DFT results

TlCrC2O6 (space group R-3), neutral Cr self-interstitial, pure-element reservoirs, 30-atom supercell by DFT-PBEsol (remark: doubtful: the cell isn't fully relaxed) -> E_f 3.57 eV